{"compound": "Cs₃VO₈C", "space_group": "Cm", "method": "r²SCAN", "maximum longitudinal piezoelectric modulus e [C/m²]": 0.24, "highest longitudinal piezoelectric charge constant d [pC/N]": 11.1, "maximum shear piezoelectric coefficient d [pC/N]": 20.0, "absolute value of the hydrostatic piezoelectric charge coefficient [pC/N]": 2.0, "maximum longitudinal piezoelectric voltage coefficient g33* [mV m/N]": 150, "highest transverse thin-film piezoelectric coefficient e31,f [C/m²]": 0.24}
{"compound": "CdHgS₂", "space_group": "P4̄m2", "method": "r2SCAN+rVV10 and r2SCAN", "maximum longitudinal piezoelectric modulus e [C/m²]": 0.65, "highest longitudinal piezoelectric charge constant d [pC/N]": 14.8, "maximum shear piezoelectric coefficient d [pC/N]": 28.2, "absolute value of the hydrostatic piezoelectric charge coefficient [pC/N]": 0.0, "maximum longitudinal piezoelectric voltage coefficient g33* [mV m/N]": 101, "largest electromechanical coupling k_t² [%]": 3.3}
{"compound": "SrLi₂GeS₄", "space_group": "I4̄2m", "method": "r²SCAN", "maximum longitudinal piezoelectric modulus e [C/m²]": 0.22, "highest longitudinal piezoelectric charge constant d [pC/N]": 3.8, "maximum shear piezoelectric coefficient d [pC/N]": 15.9, "absolute value of the hydrostatic piezoelectric charge coefficient [pC/N]": 0.0, "maximum longitudinal piezoelectric voltage coefficient g33* [mV m/N]": 45.7, "largest electromechanical coupling k_t² [%]": 0.8}
{"compound": "Zn₂BO₄H", "space_group": "P2₁", "method": "r²SCAN", "maximum longitudinal piezoelectric modulus e [C/m²]": 0.78, "highest longitudinal piezoelectric charge constant d [pC/N]": 8.5, "maximum shear piezoelectric coefficient d [pC/N]": 14.5, "absolute value of the hydrostatic piezoelectric charge coefficient [pC/N]": 13.2, "maximum longitudinal piezoelectric voltage coefficient g33* [mV m/N]": 167, "largest electromechanical coupling k_t² [%]": 8.2}
{"compound": "V₃TiO₈", "space_group": "P1", "method": "r2SCAN+U and HSE06", "maximum longitudinal piezoelectric modulus e [C/m²]": 0.53, "highest longitudinal piezoelectric charge constant d [pC/N]": 3.3, "maximum shear piezoelectric coefficient d [pC/N]": 4.6, "absolute value of the hydrostatic piezoelectric charge coefficient [pC/N]": 1.2, "maximum longitudinal piezoelectric voltage coefficient g33* [mV m/N]": 17.3, "largest electromechanical coupling k_t² [%]": 0.5}
{"compound": "r-BN", "space_group": "R3m", "method": "r2SCAN+rVV10 and r2SCAN", "maximum longitudinal piezoelectric modulus e [C/m²]": 0.37, "highest longitudinal piezoelectric charge constant d [pC/N]": 3.4, "maximum shear piezoelectric coefficient d [pC/N]": 3.2, "absolute value of the hydrostatic piezoelectric charge coefficient [pC/N]": 3.3, "maximum longitudinal piezoelectric voltage coefficient g33* [mV m/N]": 119, "largest electromechanical coupling k_t² [%]": 1.5}
{"compound": "TlBSe₃", "space_group": "Cc", "method": "r²SCAN", "maximum longitudinal piezoelectric modulus e [C/m²]": 0.59, "highest longitudinal piezoelectric charge constant d [pC/N]": 38.9, "maximum shear piezoelectric coefficient d [pC/N]": 66.9, "absolute value of the hydrostatic piezoelectric charge coefficient [pC/N]": 8.4, "maximum longitudinal piezoelectric voltage coefficient g33* [mV m/N]": 187, "largest electromechanical coupling k_t² [%]": 6.2}
{"compound": "hexagonal SmPO₄", "method": "r²SCAN", "maximum longitudinal piezoelectric modulus e [C/m²]": 0.00, "highest longitudinal piezoelectric charge constant d [pC/N]": 0.0, "maximum shear piezoelectric coefficient d [pC/N]": 0.9, "absolute value of the hydrostatic piezoelectric charge coefficient [pC/N]": 0.0, "maximum longitudinal piezoelectric voltage coefficient g33* [mV m/N]": 0.0, "largest electromechanical coupling k_t² [%]": 0.0}